Formula  Symmetry  Functional  Remark  Result
As2Fe2Na  I4/mmm  PBE  -  conventional cell volume (10 atoms) 180.2 Å³; volume per atom 18.02 Å³
aluminum antimonide  -  LAK  -  conventional cell volume (8 atoms) 246.1 Å³
Al4S2SeTe3  P1  PBEsol  -  conventional cell volume 272.8 Å³; number of formula units Z 1
O6SnSr2Zr  Pmm2  MACE-MPA-0 (machine-learned potential)  -  conventional cell volume (Z = 1) 143.4 Å³; volume per atom 14.34 Å³
Li2AgVS4  P-42m  r²SCAN+rVV10  -  conventional cell volume 201.7 Å³; number of formula units Z 1
Ba2GeSe5  P21/c  r²SCAN+rVV10  -  conventional cell volume 941.1 Å³; number of formula units Z 4
Ca46Sc3Al17  P1  r2SCAN  -  conventional cell volume 2108 Å³; number of formula units Z 1
SSb2Se3Sn  Pmc21  r²SCAN+rVV10  -  conventional cell volume 760.8 Å³; number of atoms in the cell 28
Hg3Mn4S3Te4  R3m  PET-OMat-S (machine-learned potential)  -  conventional cell volume (hexagonal axes, 42 atoms) 1240 Å³; volume per atom 29.52 Å³
yttrium orthoaluminate  I4/mcm  PBEsol  -  conventional cell volume 199.8 Å³; number of formula units Z 4
Ag4S7Te  P1  PET-OMat-S (machine-learned potential)  -  conventional cell volume 289.0 Å³; number of formula units Z 1; volume per atom 24.08 Å³
Al4Ga3PdSr2  P-4m2  r2SCAN  -  conventional cell volume 207.3 Å³; number of formula units Z 1
NaCl-type barium selenide  -  r²SCAN+rVV10  -  conventional cell volume 289.2 Å³; number of atoms in the cell 8; volume per atom 36.15 Å³
NiAgIr2  P4mm  PBEsol  -  conventional cell volume 55.24 Å³; number of atoms in the cell 4
O4SnTi3  Imm2  PBEsol  -  conventional cell volume 181.0 Å³; number of formula units Z 2; volume per atom 11.31 Å³
Al7As8Sb  Pmm2  PBEsol  -  conventional cell volume (16 atoms) 383.6 Å³
PdPt2Ta3  P4/mmm  SOGGA11  -  conventional cell volume 98.34 Å³; number of atoms in the cell 6
AgS3Ta  Cmcm  r2SCAN  -  conventional cell volume (Z = 4) 372.6 Å³
AlNaO4Zr  I-4  TM  -  conventional cell volume (Z = 2) 224.9 Å³
TiPt3SSe7  Pm  r²SCAN+D3(BJ)-ATM  doubtful: it relaxed to a cell whose proportions differ from the given one's by over 8%  conventional cell volume (Z = 1) 262.7 Å³
Br5CuHg2  Cm  r²SCAN+rVV10  -  conventional cell volume 456.8 Å³; number of formula units Z 2
tetragonal hafnium oxide  -  SCAN  -  conventional cell volume (Z = 2) 65.23 Å³; volume per atom 10.87 Å³
Ho3Ir4Na2Si6Sn4  P4/mbm  PBEsol  -  conventional cell volume 743.7 Å³; number of formula units Z 2; volume per atom 19.57 Å³
CaAuO2  C2/m  rVV10  -  conventional cell volume (16 atoms) 232.4 Å³